When spinel Lu2MnSe4 is calculated with r2SCAN with spin–orbit coupling, the magnetic anisotropy ΔE is 0.022 meV per magnetic atom. When Ti3MnNi2Ga3 (space group P-62m) is calculated with r2SCAN with spin–orbit coupling, the magnetic anisotropy ΔE is -0.020 meV per magnetic atom and the spin magnetisation is 0.06 T. We ran r2SCAN with spin–orbit coupling on HfCo3Al2 (space group P-3m1, No. 164) and found that its magnetic anisotropy ΔE is 0.030 meV per magnetic atom. We ran r2SCAN with spin–orbit coupling on MnSc2S4 (space group C2/m, No. 12) and found that its magnetic anisotropy ΔE is 0.057 meV per magnetic atom.